First-principles data

According to HSE06, CsCl-type PdTi has a unit cell volume of 31.35 Å³, a number of formula units Z of 1 and a volume per atom of 15.67 Å³.